At the DFT-r2SCAN level, ScRh2Al (Fm-3m, no. 225) shows a phonon energy at which the cumulative resistivity at 77 K reaches 50% of its total of 18 meV.